{"formula": "K₃CuMg₂F₉", "sg": "C2/m", "xc": "DFT (r2SCAN)", "hull distance [meV per atom]": 17, "cohesive energy per atom [eV per atom]": 4.35, "mass per unit volume [g/cm3]": 3.47}
{"formula": "Ag2HgGeSeS3", "sg": "Cm", "case": "electrons", "xc": "HSE06 + spin-orbit coupling", "900 K Seebeck coefficient when doped to 1e+18 carriers per cubic centimeter [μV/K]": -394, "900 K Seebeck coefficient when doped to 1e+19 carriers per cubic centimeter [μV/K]": -209, "900 K Seebeck coefficient when doped to 1e+20 carriers per cubic centimeter [μV/K]": -79}
{"formula": "MgIn₂S₄", "sg": "Fd3̄m", "case": "tin on the indium site", "xc": "hybrid DFT (HSE06)", "trap level Et − Ev (+1/0) [eV]": 2.17, "trap depth Ec − Et (+1/0) [eV]": 0.58, "trap level Et − Ev (0/-1) [eV]": 2.21, "trap depth Ec − Et (0/-1) [eV]": 0.54}
{"formula": "Ni₂Al₅", "sg": "C2/c", "xc": "DFT (r2SCAN)", "400–700 nm absorption cross section per volume of a sphere in water in the small-particle limit [μm²/μm³]": 10, "700–1350 nm absorption cross section per volume of a sphere in water in the small-particle limit [μm²/μm³]": 3.7}
{"formula": "GeAsSbSe glass (atomic ratio Ge:As:Sb:Se = 9:5:5:81)", "xc": "r²SCAN+rVV10", "remark": "a learned potential made the glass", "average BEC of As [e]": 1.64, "average BEC of Ge [e]": 2.45, "average BEC of Sb [e]": 2.62, "average BEC of Se [e]": -0.54}
{"formula": "(100) BiInS₂ surface", "sg": "P2₁/m", "xc": "DFT (r2SCAN)", "work function φ [eV]": 4.73}
{"formula": "Ni₂Cu₃", "sg": "R3̄m", "xc": "DFT (r2SCAN)", "R at λ = 450 nm [%]": 58, "R at λ = 550 nm [%]": 63, "R at λ = 633 nm [%]": 67, "R at λ = 650 nm [%]": 67}
{"formula": "RbKCuCl4", "sg": "P21/m", "xc": "hybrid DFT (HSE06)", "max. abs. magnetic moment per Cu atom (within atomic spheres) [Bohr magnetons]": 0.67}
{"formula": "CaIr₂GaAs", "sg": "P4/nmm", "xc": "DFT (r2SCAN)", "electronic DOS at the Fermi energy [per eV per atom]": 0.36}
{"formula": "CaN", "sg": "C2/m", "xc": "DFT (r2SCAN)", "remark": "without LO-TO splitting", "maximum zone-center phonon frequency (no LO-TO splitting) [cm⁻¹]": 1498}
{"formula": "Ba₂Pd₄SnGe₃", "sg": "P4̄m2", "xc": "DFT (r2SCAN)", "R at λ = 450 nm [%]": 36, "R at λ = 550 nm [%]": 64, "R at λ = 633 nm [%]": 68, "R at λ = 650 nm [%]": 68}
{"formula": "La₄IrSi₃", "sg": "Pmm2", "xc": "DFT (r2SCAN)", "plasma frequency ωp [eV]": 2.43, "rms electron group velocity at EF [×10⁵ m/s]": 2.95, "electrical resistivity times electron MFP [×10⁻¹⁶ Ω m²]": 26.7, "smallest principal plasma frequency [eV]": 1.19, "highest plasma frequency ωp in any direction [eV]": 3.33, "resistivity × MFP along the best axis [×10⁻¹⁶ Ω m²]": 15.5}